{"formula": "CdBaPH", "sg": "No. 166", "xc": "r2SCAN shifted to the HSE06 gap", "refractive index at 589 nm (E ⊥ c)": 3.46, "nc(589 nm)": 2.95}
{"formula": "C16H12N2S4", "sg": "No. 2", "xc": "r2SCAN+rVV10 shifted to the HSE06 gap", "refractive index at 589 nm nearly parallel to a*": 1.62, "n (λ = 589 nm, E at 21° to c)": 2.06, "refractive index n at 10° from [010] (λ = 589 nm)": 2.39}
{"formula": "tetragonal YOF", "sg": "No. 129", "xc": "r2SCAN shifted to the HSE06 gap", "refractive index at 589 nm (E ⊥ c)": 1.79, "nc(589 nm)": 1.75, "lab value": "refractive index = 1.682 (tetragonal, at 589 nm, least principal value)"}
{"formula": "Tl2I3O9", "sg": "No. 2", "xc": "r2SCAN shifted to the HSE06 gap", "refractive index n at 51° from [010] (λ = 589 nm)": 2.08, "refractive index at 589 nm in a direction 33° from the a axis": 2.21, "index of refraction at 589 nm almost perpendicular to the ab-plane": 2.24}
{"formula": "Cs2PaI5F", "sg": "I4mm", "xc": "r2SCAN+rVV10 shifted to the HSE06 gap", "refractive index at 589 nm (E ⊥ c)": 1.84, "nc(589 nm)": 1.81}
{"formula": "CuK2RbCs2Sb2", "sg": "No. 166", "xc": "r2SCAN+rVV10 shifted to the HSE06 gap", "refractive index at 589 nm (E ⊥ c)": 3.04, "nc(589 nm)": 3.78}
{"formula": "BiK2HCl6", "sg": "No. 1", "xc": "r2SCAN+rVV10 shifted to the HSE06 gap", "refractive index at 589 nm in a direction 47° from the a axis": 1.80, "n (λ = 589 nm, E at 42° to c)": 1.81, "refractive index n at 48° from [010] (λ = 589 nm)": 1.88}
{"formula": "Cr2GdK2RbO8", "sg": "No. 5", "xc": "r2SCAN+U shifted to the HSE06 gap", "refractive index at 589 nm nearly parallel to a*": 2.06, "index of refraction along b at a wavelength of 589 nm": 2.08, "n (λ = 589 nm, E at 7° to c)": 2.16}
{"formula": "Ca5N2S2", "sg": "No. 12", "xc": "r2SCAN shifted to the HSE06 gap", "refractive index at 589 nm nearly parallel to a*": 2.34, "index of refraction along b at a wavelength of 589 nm": 2.40, "n (λ = 589 nm, E at 6° to c)": 2.42}
{"formula": "FrLiF2", "sg": "C2/c", "xc": "r2SCAN shifted to the HSE06 gap", "n (λ = 589 nm, E at 5° to c)": 1.54, "refractive index at 589 nm nearly parallel to a*": 1.55, "index of refraction along b at a wavelength of 589 nm": 1.56}
{"formula": "MgN2Cl2", "sg": "No. 12", "xc": "r2SCAN+rVV10 shifted to the HSE06 gap", "refractive index at 589 nm in a direction 45° from the a axis": 1.56, "index of refraction along b at a wavelength of 589 nm": 1.57, "n (λ = 589 nm, E at 39° to c)": 1.65}
{"formula": "TaFe3Ba3Si2O14", "sg": "No. 150", "xc": "r2SCAN+U shifted to the HSE06 gap", "refractive index at 589 nm (E ⊥ c)": 1.89, "nc(589 nm)": 1.95}
{"formula": "CdNp4O12", "sg": "P-1", "xc": "r2SCAN shifted to the HSE06 gap", "refractive index n at 46° from [010] (λ = 589 nm)": 2.09, "n (λ = 589 nm, E at 5° to c)": 2.17, "refractive index at 589 nm in a direction 22° from the a axis": 2.22}
{"formula": "InMnCuSe3", "sg": "No. 8", "xc": "r2SCAN+rVV10 shifted to the HSE06 gap", "refractive index at 589 nm nearly normal to the ac plane": 3.10, "refractive index at 589 nm in a direction 24° from the a axis": 3.15, "n (λ = 589 nm, E at 50° to c)": 3.18}
{"formula": "Tl5AtF8", "sg": "I-4", "xc": "r2SCAN shifted to the HSE06 gap", "refractive index at 589 nm (E ⊥ c)": 2.02, "nc(589 nm)": 1.94}
{"formula": "BeHoCsS3", "sg": "No. 63", "xc": "r2SCAN+rVV10 shifted to the HSE06 gap", "a-axis refractive index at 589 nm": 2.24, "index of refraction along b at a wavelength of 589 nm": 2.13, "nc(589 nm)": 2.23}
{"formula": "TlPbBiS3", "sg": "P21/m", "xc": "r2SCAN+rVV10 shifted to the HSE06 gap", "n (λ = 589 nm, E at 6° to c)": 4.21, "index of refraction along b at a wavelength of 589 nm": 4.33, "refractive index at 589 nm nearly parallel to a*": 4.54}
{"formula": "TlVO2(SO4)·3H2O", "sg": "No. 4", "xc": "r2SCAN shifted to the HSE06 gap", "a-axis refractive index at 589 nm": 1.77, "index of refraction along b at a wavelength of 589 nm": 1.82, "refractive index along c* at a wavelength of 589 nm": 1.90}
{"formula": "HfTb2Cs2Te6", "sg": "No. 12", "xc": "r2SCAN+rVV10 shifted to the HSE06 gap", "refractive index along c* at a wavelength of 589 nm": 2.69, "a-axis refractive index at 589 nm": 3.44, "index of refraction along b at a wavelength of 589 nm": 3.52}
{"formula": "BiGa3B4O12", "sg": "No. 155", "xc": "r2SCAN shifted to the HSE06 gap", "refractive index at 589 nm (E ⊥ c)": 1.95, "nc(589 nm)": 1.87}
{"formula": "VMn2SbO6", "sg": "No. 14", "xc": "r2SCAN+U shifted to the HSE06 gap", "n (λ = 589 nm, E at 58° to c)": 2.05, "index of refraction along b at a wavelength of 589 nm": 2.10, "refractive index at 589 nm in a direction 25° from the a axis": 2.12}
{"formula": "Sm(SO4)(OH)", "sg": "P21/c", "xc": "r2SCAN shifted to the HSE06 gap", "n (λ = 589 nm, E at 23° to c)": 1.73, "refractive index at 589 nm in a direction 44° from the a axis": 1.75, "index of refraction along b at a wavelength of 589 nm": 1.75}
{"formula": "CaFeZrNbO7", "sg": "C2/c", "xc": "r2SCAN+U shifted to the HSE06 gap", "refractive index at 589 nm nearly parallel to a*": 2.18, "index of refraction along b at a wavelength of 589 nm": 2.19, "n (λ = 589 nm, E at 5° to c)": 2.25}
{"formula": "MoYO4", "sg": "No. 15", "xc": "r2SCAN+U shifted to the HSE06 gap", "refractive index at 589 nm nearly parallel to a*": 2.29, "refractive index n at 7° from [010] (λ = 589 nm)": 2.30, "n (λ = 589 nm, E at 4° to c)": 2.46}
{"formula": "K2Co(SeO4)2·6H2O", "sg": "No. 14", "xc": "r2SCAN+U shifted to the HSE06 gap", "index of refraction along b at a wavelength of 589 nm": 1.58, "n(589 nm) for E ⊥ bc": 1.58, "nc(589 nm)": 1.59}
{"formula": "TaYBa2S6", "sg": "No. 166", "xc": "r2SCAN+rVV10 shifted to the HSE06 gap", "refractive index at 589 nm (E ⊥ c)": 3.61, "nc(589 nm)": 3.49}
{"formula": "Mn3Sn(PO4)4", "sg": "Pm", "xc": "r2SCAN+U shifted to the HSE06 gap", "index of refraction at 589 nm almost perpendicular to the ab-plane": 1.39, "refractive index at 589 nm in a direction 10° from the a axis": 1.80, "index of refraction along b at a wavelength of 589 nm": 1.89}
{"formula": "MnMgBi2S4Br2", "sg": "No. 12", "xc": "r2SCAN shifted to the HSE06 gap", "n (λ = 589 nm, E at 23° to c)": 2.66, "refractive index at 589 nm in a direction 25° from the a axis": 2.95, "index of refraction along b at a wavelength of 589 nm": 3.01}
{"formula": "BaAgAuSnSe4", "sg": "C2", "xc": "r2SCAN+rVV10 shifted to the HSE06 gap", "index of refraction along b at a wavelength of 589 nm": 2.87, "refractive index at 589 nm in a direction 5° from the a axis": 3.24, "index of refraction at 589 nm almost perpendicular to the ab-plane": 3.29}
{"formula": "ZnYB5O10", "sg": "No. 14", "xc": "r2SCAN shifted to the HSE06 gap", "refractive index at 589 nm in a direction 11° from the a axis": 1.73, "index of refraction along b at a wavelength of 589 nm": 1.75, "n (λ = 589 nm, E at 51° to c)": 1.76}
{"formula": "C14H18MgO6", "sg": "No. 14", "xc": "r2SCAN+rVV10 shifted to the HSE06 gap", "n (λ = 589 nm, E at 8° to c)": 1.61, "refractive index at 589 nm nearly parallel to a*": 1.77, "index of refraction along b at a wavelength of 589 nm": 1.88}
{"formula": "PtCaO3", "sg": "No. 62", "xc": "r2SCAN shifted to the HSE06 gap", "a-axis refractive index at 589 nm": 3.25, "index of refraction along b at a wavelength of 589 nm": 3.03, "nc(589 nm)": 3.14}